DFT results

r2SCAN predicts that SrAg2GeS3Se (space group P1) has a volume of the unit cell of 187.2 Å³, a number of formula units Z of 1 and a volume per atom of 23.40 Å³. r²SCAN+rVV10 predicts that LiTa3O8 (space group P21/c) has a volume of the unit cell (Z = 4) of 541.9 Å³ and a volume per atom of 11.29 Å³. r2SCAN gives La2HfO4 (space group P3m1) a volume of the unit cell of 979.4 Å³ and a number of atoms in the cell of 56. PBEsol gives HfZr4N4 (space group I4/m) a volume of the unit cell of 234.7 Å³ and a number of formula units Z of 2. r²SCAN+rVV10 gives Ag2ScCl7 (space group P-1) a volume of the unit cell (Z = 2) of 495.8 Å³. r2SCAN predicts that Si3As2O9 (space group I-43m) has a volume of the unit cell (56 atoms) of 720.7 Å³. PBEsol gives Sr3AsBr3 (space group Pm-3m) a volume of the unit cell of 236.6 Å³ and a number of atoms in the cell of 7. r2SCAN predicts that AuAs3 (space group Pmm2) has a volume of the unit cell of 79.96 Å³ and a number of formula units Z of 1. EAM (force field) gives FePt2Ni (space group C2/m) a volume of the unit cell of 101.8 Å³ and a number of formula units Z of 2. r²SCAN+SOC gives TaV2N3 (space group R32) a volume of the unit cell (hexagonal axes) of 167.9 Å³ and a number of atoms in the cell of 18. r²SCAN+rVV10 predicts that TlTaSe2 (space group P-6m2) has a volume of the unit cell of 98.00 Å³ and a number of formula units Z of 1. PBEsol gives AgPb2Br5 (space group C2/c) a volume of the unit cell (Z = 4) of 906.1 Å³. PET-OMAD-S (machine-learned potential) gives LaPd2As2 (space group I4/mmm) a volume of the unit cell of 190.8 Å³, a number of atoms in the cell of 10 and a volume per atom of 19.08 Å³. PBEsol gives BaCaSn2O6 (space group R32) a volume of the unit cell (hexagonal axes) of 401.5 Å³, a number of formula units Z of 3 and a volume per atom of 13.38 Å³. HSE06 predicts that ZrAuGa (space group P63/mmc) has a volume of the unit cell (6 atoms) of 109.1 Å³ and a volume per atom of 18.18 Å³. r2SCAN gives scheelite-type samarium arsenate a volume of the unit cell of 297.2 Å³ and a number of atoms in the cell of 24. PET-OMat-S (machine-learned potential) gives Sc3GaN4 (space group Pmmm) a volume of the unit cell of 89.32 Å³ and a number of formula units Z of 1. LDA predicts that Al6PN2As3 (space group P31m) has a volume of the unit cell of 204.6 Å³ and a number of atoms in the cell of 12. PET-OMat-S (machine-learned potential) gives Y4Ni6TlInGe8 (space group I-42m) a volume of the unit cell of 704.1 Å³, a number of formula units Z of 2 and a volume per atom of 17.60 Å³. HSE12s predicts that MoCu2Ni (space group P4/mmm) (remark: doubtful: a missing or small moment may come from starting with too little spin, or none) has a volume of the unit cell of 50.93 Å³, a number of atoms in the cell of 4 and a volume per atom of 12.73 Å³. PBEsol gives Ca8Pd6CuAg (space group Fmm2) a volume of the unit cell of 1473 Å³ and a number of atoms in the cell of 64. r²SCAN+rVV10 gives RhNi2Al3 (space group P4/mmm) a volume of the unit cell of 73.12 Å³ and a number of formula units Z of 1. PET-MAD-S 1.6 (machine-learned potential) gives GeGa2Te4 (space group I-4m2) a volume of the unit cell (14 atoms) of 389.4 Å³. PET-OMat-S (machine-learned potential) gives BaVO3 (space group Pm-3m) a volume of the unit cell of 64.37 Å³ and a number of formula units Z of 1. r2SCAN predicts that In2C (space group I-4m2) has a volume of the unit cell of 143.0 Å³ and a number of formula units Z of 2. r2SCAN gives Ca3Hf2Ge (space group Pm) a volume of the unit cell (72 atoms) of 2163 Å³. PET-MAD-S 1.6+D3(BJ) (machine-learned potential) predicts that FrRbNa2OBr2 (space group I4mm) has a volume of the unit cell of 415.2 Å³ and a number of atoms in the cell of 14. r²SCAN+D3(BJ) gives LaHgHfBi3 (space group P21/m) a volume of the unit cell (Z = 2) of 345.2 Å³ and a volume per atom of 28.77 Å³. r²SCAN+D3(BJ) predicts that C10H15N3O8 (space group P1) has a volume of the unit cell (Z = 1) of 301.3 Å³ and a volume per atom of 8.371 Å³. r2SCAN gives InGa7N8 (space group Cm) a volume of the unit cell (32 atoms) of 379.5 Å³. r²SCAN+D3(BJ)+SOC predicts that Sr2IrPt3In4 (space group P-4m2) has a volume of the unit cell (Z = 1) of 225.6 Å³. revTPSS predicts that Y4Si3 (space group I-43d) has a volume of the unit cell (28 atoms) of 667.0 Å³ and a volume per atom of 23.82 Å³.